{"formula": "strontium germanate (SrGeO₃)", "sg": "Ia3̄", "xc": "PBEsol", "total magnetic moment [μB/formula unit]": 0.00}
{"formula": "yttrium nickel borocarbide (YNi₂B₂C)", "sg": "I4/mmm", "xc": "HSEsol", "total magnetic moment [μB per formula unit]": 0.00}
{"formula": "SrMnOF4", "sg": "P21", "xc": "r²SCAN+U", "remark": "the magnetic order is undecided", "magnetic moment per formula unit [μB]": 3.00}
{"formula": "MgCuF4", "sg": "P21/c", "xc": "LDA", "total spin moment per formula unit [μB]": 1.01}